Simulation summary

Compound, Space group, Theory, Remark, Formation energy from the elements [eV/atom]
VGa3O7, "C2, #5", DFT-r2SCAN, -, -2.2
SnFeSi2, "Cmcm, #63", vdW-DF-cx, doubtful: it includes the strain energy of another functional's geometry, 0.0